Calculated properties

HfZr3As4 (#156); DFT (r2SCAN); bulk modulus: 128 GPa
Ca3MoO5 (#9); DFT (r2SCAN) (remark: the magnetic order is undecided); largest site-resolved magnetic moment: 1.08 μ_B; volume magnetization μ0M: 0.20 T; lowest energy among non-FM spin configurations, referenced to FM: 0.0 meV per magnetic atom
Y6AsTe3S2 (#12); r2SCAN+rVV10; stiffness matrix element C44: 63.1 GPa; stiffness matrix element C55: 62.8 GPa; stiffness matrix element C66: 48.0 GPa; stiffness matrix element C15: -24.8 GPa; stiffness matrix element C25: 24.8 GPa; stiffness matrix element C35: 0.0 GPa
Nb2Se(001) [C2/m] on a NaTmS2(10-14) [R-3m] substrate; r2SCAN+rVV10 with HSE06 band edges (remark: this method failed a lab check: a barrier's change between two metals on one substrate; 4f levels left out); φBn: 1.03 eV; φBp: 2.14 eV